First-principles data

Crystal, Symmetry, Functional, Magnetic moment [μB per atom]
CaMnGe, "P4/nmm, #129", r2SCAN, 0.00
TiSeCl, Pnma, r2SCAN+D4, 0.00
Gd4TiO4Te4, C2/m, r2SCAN, 0.00
CrAsSiO, "Pmma, #51", HSE06, 0.83
Cs₂Mg₂(SO₄)₃, "P2₁3, #198", r2SCAN, 0.00
YSi₃O₂, "P-3m1, #164", r2SCAN, 0.00
Zn2Fe(PO4)2·4H2O, P21/c, r2SCAN+U, 0.16
Cs₂AuF₆, "I4/mmm, #139", r2SCAN, 0.00
MgGeP₂, "Pna2₁, #33", r2SCAN, 0.00
ThMnCo₄, "P-6m2, #187", r2SCAN, 1.50
Sr₁₆Ru₁₅O₄₈, "P-1, #2", r2SCAN, 0.38
MnAl₂Te₄, "I-4, #82", r2SCAN+rVV10, 0.00